Computed values

| Crystal | Space group | Method | Result |
|---|---|---|---|
| Ca2Ga3Sn | #8 | r2SCAN | DOS at E_F with SOC 0.37 per eV per atom |
| Ba2Pt3CuSb4 | P-4m2 | r2SCAN | DOS at E_F with SOC 0.47 per eV per atom |
| UAl3 | Pm-3m | r2SCAN | DOS at E_F with SOC 0.58 per eV per atom |
| Y3Al3Sn2 | #63 | r2SCAN | DOS at E_F with SOC 0.49 per eV per atom |
| LaY2Sn | P4/mmm | r2SCAN | DOS at E_F with SOC 0.95 per eV per atom |
| rutile plumbic oxide | - | r2SCAN | DOS at E_F with SOC 0.05 per eV per atom |
| Ba2Au3Ga4Sb | #115 | r2SCAN | DOS at E_F with SOC 0.35 per eV per atom |
| CePu2I6 | C2/m | r2SCAN+rVV10 | DOS at E_F with SOC 0.96 per eV per atom |
| W2Cr3Fe | R-3m | r2SCAN | DOS at E_F with SOC 0.99 per eV per atom; spin-orbit-corrected cohesive energy E_coh 4.81 eV atom⁻¹ |
| Mg2Pt3Zn | #65 | r2SCAN | DOS at E_F with SOC 0.21 per eV per atom; spin-orbit-corrected cohesive energy E_coh 4.17 eV atom⁻¹ |
| EuCdPb | #186 | r2SCAN | DOS at E_F with SOC 0.20 per eV per atom |
| Pt4Cu5Ge | #2 | r2SCAN | DOS at E_F with SOC 0.30 per eV per atom |
| Ba4Pt2Cl | #166 | r2SCAN+rVV10 | DOS at E_F with SOC 0.46 per eV per atom |
| FeRuPtAl | #216 | r2SCAN | DOS at E_F with SOC 0.37 per eV per atom; spin-orbit-corrected cohesive energy E_coh 5.44 eV atom⁻¹ |
| Sr2CuAu | #11 | r2SCAN | DOS at E_F with SOC 0.58 per eV per atom |
| NiPtIrO6 | #163 | r2SCAN | DOS at E_F with SOC 0.33 per eV per atom; spin-orbit-corrected cohesive energy E_coh 4.44 eV atom⁻¹ |
| CrTeS | #216 | r2SCAN | DOS at E_F with SOC 0.51 per eV per atom |
| RuSb2Te | #71 | r2SCAN+rVV10 | DOS at E_F with SOC 0.06 per eV per atom |
| Hf2FeRu | #123 | r2SCAN | DOS at E_F with SOC 0.26 per eV per atom; spin-orbit-corrected cohesive energy E_coh 6.18 eV atom⁻¹ |
| Sr2Ca3Sb3 | #193 | r2SCAN+rVV10 | DOS at E_F with SOC 0.11 per eV per atom |
| VNiIr | Cm | r2SCAN | DOS at E_F with SOC 0.72 per eV per atom; spin-orbit-corrected cohesive energy E_coh 5.58 eV atom⁻¹ |
| RuBi4 | #125 | r2SCAN+rVV10 | DOS at E_F with SOC 0.60 per eV per atom |
| HfGe | #63 | r2SCAN | DOS at E_F with SOC 0.24 per eV per atom |
| BaSrAuSi3 | #69 | r2SCAN | DOS at E_F with SOC 0.14 per eV per atom |
| KPdNp2S4 | #63 | r2SCAN | DOS at E_F with SOC 0.25 per eV per atom |
| Sc6IrPd5 | #65 | r2SCAN | DOS at E_F with SOC 0.59 per eV per atom |
| Rb2PtNpO6 | #139 | r2SCAN | DOS at E_F with SOC 0.29 per eV per atom |
| Ca8Ir2In | #5 | r2SCAN | DOS at E_F with SOC 0.58 per eV per atom |
| RbPTeSe3 | #12 | r2SCAN+rVV10 | DOS at E_F with SOC 0.31 per eV per atom |
| BaMgPt2Ga | #119 | r2SCAN | DOS at E_F with SOC 0.46 per eV per atom |
| HoIrSi | Pnma | r2SCAN | DOS at E_F with SOC 0.33 per eV per atom |
| La6RuIrAu2 | #14 | r2SCAN | DOS at E_F with SOC 0.82 per eV per atom |